DFT results

compound & symmetry & functional & result \\
\hline
La2Pt6As & C2/m & r²SCAN & La 5d orbital occupancy per atom 2.1; DOS-weighted average of E − E_F over occupied La 5d states -3.54 eV; La 4f orbital occupancy per atom 0.2; DOS-weighted average of E − E_F over occupied La 4f states -2.68 eV; Pt 5d orbital occupancy per atom 8.9; DOS-weighted average of E − E_F over occupied Pt 5d states -3.44 eV \\
La2Pd3AuGa4 & P-4m2 & r²SCAN & perceptual lightness L* 82; CIELAB a* 0.00; CIELAB b* (+ yellow, − blue) 10; C* value in CIELAB color space 10 \\
CaAgZnSi2 & I-4m2 & r²SCAN & elastic tensor component C33 171.1 GPa; elastic tensor component C44 56.83 GPa; Poisson's ratio ν_H in the Hill approximation 0.247; longitudinal acoustic velocity (polycrystalline average) 5.516 km/s; transverse wave speed c_T in a polycrystalline solid 3.196 km/s; θ_D from the mean sound velocity 400.0 K \\
ScZr2Ru2 & Cmcm & r²SCAN & average interband dielectric loss factor ε″ over the 800–2500 nm band 34 \\
Bi7Zn16GaV8O48 & P1 & r²SCAN & total magnetic moment per atom 0.00 μB/atom \\
2H-SnS2 & - & r²SCAN+rVV10 & interband spacing to the next-higher band at the electron band edge 3.42 eV; minimum VB1–VB2 splitting over states near the VBM 0.02 eV; effective hole mass m_h* along the direction of smallest mass 0.49 m0; m_h* along the heaviest direction 3.63 m0; magnitude of the exchange splitting of the valence band edge 0.00 eV; splitting between the top two valence bands at the VBM 0.41 eV \\
SrLaZnRuO6 & Pc & r²SCAN and HSE06 & elastic stiffness constant C44 78.9 GPa; elastic stiffness constant C55 74.9 GPa; elastic stiffness constant C66 51.8 GPa; elastic stiffness constant C15 -4.8 GPa; elastic stiffness constant C25 -0.2 GPa; elastic stiffness constant C35 1.6 GPa \\
MgTiIrAl & F-43m & WC & calculated direct band gap 1.268 eV \\